Simulation summary

At the r2SCAN meta-GGA level, a (011)-oriented Y4C2F surface in No. 74 shows a surface energy γ of 1.3 J/m^2. According to r2SCAN meta-GGA, WMg3N4 in No. 31 has an EFG Vzz (W) of 9.51 ×10²¹ V/m² and a ηQ(W) of 0.20. At the r2SCAN + spin-orbit coupling level, GdKTeSe in No. 160 shows a m_orb(Gd) for M ∥ [2 1 −4] of 0.019 Bohr magnetons. According to r2SCAN+rVV10, TiAcKS4 in No. 11 has a Ti–S nearest-neighbor distance of 2.24 Å, an Ac–S nearest-neighbor distance of 2.98 Å and a K–S nearest-neighbor distance of 3.21 Å. At the r2SCAN meta-GGA level, BaSr2P2O8 in No. 166 shows an EFG Vzz (Ba) of -19.2 ×10²¹ V/m², a ηQ(Ba) of 0.00, a Ba quadrupolar coupling constant CQ (absolute value) of 109 MHz, a frequency of the uppermost Ba NQR line of 54.7 MHz, an EFG Vzz (Sr) of -1.53 ×10²¹ V/m² and a ηQ(Sr) of 0.00. According to r2SCAN+rVV10, HfCuRbTe3 in No. 11 has a Bader volume averaged over Rb sites of 28.7 Å^3, a Bader volume averaged over Cu sites of 15.3 Å^3, a Bader volume averaged over Hf sites of 14.9 Å^3 and a Bader volume averaged over Te sites of 41.7 Å^3. According to r2SCAN meta-GGA, AgGeSeF in P4/nmm has an average electron effective mass of 0.60 m_0. According to r2SCAN meta-GGA, Ti3Ge in No. 59 has a ρλ figure of merit along the worst transport axis of 27.6 ×10⁻¹⁶ Ω m². According to r2SCAN + spin-orbit coupling, positive charge carriers (holes) in Bi2PrO4Cl in No. 123 has a highest power factor normalised by the relaxation time at room temperature of 14 ×10¹⁰ W/(m K² s), a highest power factor normalised by the relaxation time at 600 K of 37 ×10¹⁰ W/(m K² s) and a highest power factor normalised by the relaxation time at 900 K of 51 ×10¹⁰ W/(m K² s). At the r2SCAN meta-GGA level, Zr5Al3N in P63/mcm shows a max. phonon frequency of 570 1/cm, an average phonon wavenumber of 222 1/cm, a Debye temperature θD from the average phonon frequency of 426 K, a largest frequency gap in the phonon band structure of 26 1/cm, a ZPE of 41.3 meV/atom and an isochoric specific heat capacity (298 K) of 0.365 J/(g K). At the HSE06 hybrid DFT level, Al3Co2Ir in No. 123 shows an electronic density of states near the Fermi level (within about 0.4 eV) of 0.276 states/eV per atom, a spin polarisation in the vicinity of the Fermi level of 2.05 % and a maximum spin magnetic moment on a single atom of 0.964 Bohr magnetons. At the r2SCAN with HSE06 band edges level, Nd on Ba's site in BaMgAsF in P4/nmm (remark: further charges may be stable) shows a ZPL (h⁺ capture at q = 0) of 1.96 eV, a dFC (hole capture, initial charge state 0) of 0.36 eV, an average phonon energy for hole capture in charge state 0 of 34 meV, a S (Huang–Rhys, lower bound) for h⁺ capture at q = 0 of 10.4, a classical barrier for nonradiative hole capture in charge state 0 of 1.82 eV and an emission peak energy for radiative hole capture in charge state 0 of 1.61 eV. According to HSEsol, Nd8Ag7LiCs16Br48 in No. 225 (remark: 4f levels left out) has a calculated Eg of 4.5 eV. At the mTASK level, a (001)-oriented RhSbS surface in No. 198 (d_slab = 12.0 Å) shows a calculated Eg of 0.7 eV. At the HSE06 + spin-orbit coupling level, electrons in AgGeSbO5 in C2/c shows a highest power factor normalised by the relaxation time at room temperature of 2.3 ×10¹⁰ W/(m K² s), a highest power factor normalised by the relaxation time at 600 K of 6.5 ×10¹⁰ W/(m K² s) and a highest power factor normalised by the relaxation time at 900 K of 12 ×10¹⁰ W/(m K² s). At the r2SCAN meta-GGA level, MoSc3N4 in No. 13 shows a magnetic moment per atom of 0.0 μB/atom. At the r2SCAN meta-GGA level, Sr2NaTeO6 in No. 14 shows a magnetic moment per atom of 0.1 μB/atom. At the r2SCAN+rVV10 level, Ga2S3 in Imm2 shows a theoretical density of 3.65 g/cm³, an energy relative to competing phases of -33 meV/atom and a cohesive energy per atom of 3.87 eV per atom. Experiment gives Ga2S3 (Cc) a cohesive energy of 3.92 eV per atom (heats of formation). Experiment gives Ga2S3 (β) a density of 3.63 g/cm³ (300 K). According to r2SCAN+rVV10, BiYTe in No. 139 has a second-order elastic constant C11 of 113 GPa, a second-order elastic constant C12 of 64.0 GPa, a second-order elastic constant C13 of 24.9 GPa, a second-order elastic constant C33 of 115 GPa, a second-order elastic constant C44 of 23.4 GPa and a second-order elastic constant C66 of 65.1 GPa. At the r2SCAN+rVV10 level, NiSr2Sb2 in No. 12 shows a Ni 3d electron count per atom (filled states) of 9.0, a mean energy of the filled nickel 3d states measured from the Fermi level of -1.33 eV, a Sb 5s electron count per atom (filled states) of 1.7, a mean energy of the filled antimony 5s states measured from the Fermi level of -9.08 eV, a Sb 5p electron count per atom (filled states) of 4.4 and a mean energy of the filled antimony 5p states measured from the Fermi level of -2.26 eV. At the r2SCAN+rVV10 level, BiSn2CoLa in No. 123 shows a second-order elastic constant C11 of 156 GPa, a second-order elastic constant C12 of 41.8 GPa, a second-order elastic constant C13 of 47.1 GPa, a second-order elastic constant C33 of 98.5 GPa, a second-order elastic constant C44 of 29.3 GPa and a second-order elastic constant C66 of 40.8 GPa. According to r2SCAN meta-GGA, Am6PuO12 in No. 148 has a magnetic moment per atom of 2.0 μB/atom. At the r2SCAN meta-GGA level, scheelite-type calcium chromate shows an effective mass of holes in the a–b plane of 3.8 m_0 and a mh* (∥ c) of 6.1 m_0. At the r2SCAN meta-GGA level, IrInBa4O8 in No. 65 shows a mean on-site force constant Φii of Ba of 102 N/m, a mean on-site force constant Φii of In of 279 N/m, a mean on-site force constant Φii of Ir of 637 N/m and a mean on-site force constant Φii of O of 144 N/m. At the r2SCAN+rVV10 level, In4MnMgSe8 in No. 160 (absolute temperature 600 K) shows a lattice contribution to the thermal conductivity parallel to a of 1.5 W m⁻¹ K⁻¹, a κL,b of 1.5 W m⁻¹ K⁻¹ and a κ_lat (c axis) of 1.5 W m⁻¹ K⁻¹. According to r2SCAN+rVV10 and r2SCAN, CdBa2As2 in No. 36 has an effective longitudinal optical phonon frequency of 21 meV. According to r2SCAN meta-GGA, TaMgBiO5 in No. 14 has a Bi 6s electron count per atom (filled states) of 1.7, a centroid of the occupied Bi 6s PDOS (E_VBM = 0) of -7.74 eV, a Bi 6p electron count per atom (filled states) of 1.3, a centroid of the occupied Bi 6p PDOS (E_VBM = 0) of -3.29 eV, a Ta 5d electron count per atom (filled states) of 2.5 and a centroid of the occupied Ta 5d PDOS (E_VBM = 0) of -3.33 eV. At the r2SCAN+U shifted to the HSE06 gap level, MnLa2CaO6 in No. 148 shows a n(E ⊥ c) at 589 nm of 2.24 and a refractive index nc at 589 nm of 2.19. At the mBEEF level, LaScSe2 in R3m shows a heat of formation of -1.8 eV per atom. According to r2SCAN meta-GGA, SnBi3Ag3S8 in No. 166 (remark: without LO-TO splitting) has a maximum zone-center phonon frequency (no LO-TO splitting) of 269 1/cm. At the r2SCAN meta-GGA level, InAu6Sc in No. 12 shows a reflectivity (450 nm) of 59 %, a reflectivity (550 nm) of 64 %, a reflectivity (633 nm) of 67 % and a reflectivity (650 nm) of 67 %. At the r2SCAN+U level, rruffite (Ca2Cu(AsO4)2·2H2O) shows a θCW of 0.73 K.